Simulation summary

Formula & Symmetry & Case & Functional & Remark & Result \\
\hline
HfP2O7 & Pa-3 & - & r²SCAN & - & per-atom electron population of the occupied Hf(5d) states 1.7; VBM-referenced center of mass of the occupied Hf 5d partial DOS -3.93 eV; per-atom electron population of the occupied P(3p) states 1.0; VBM-referenced center of mass of the occupied P 3p partial DOS -5.28 eV; per-atom electron population of the occupied O(2p) states 5.0; VBM-referenced center of mass of the occupied O 2p partial DOS -2.71 eV \\
K3Zn2F7 & I4/mmm & Li_Zn center & r2SCAN with HSE06 band edges & further charges may be stable & luminescence band width at 300 K for capture of an electron by the defect with charge 0 0.80 eV \\